Calculated properties

Within PBEsol, PbTiO4 (Cmmm) is found to have a unit cell volume of 145.8 Å³ and a number of atoms in the cell of 12.